{"formula": "germanium oxide (GeO2)", "sg": "I4_1/amd, tetragonal", "xc": "GGA-PBEsol", "unit-cell volume [Å³]": 126.3, "number of formula units Z": 4, "volume per atom [Å³]": 10.53}
{"formula": "Lu2PdCu", "sg": "Pmc21", "xc": "r²SCAN", "unit-cell volume [Å³]": 162.7, "number of formula units Z": 2}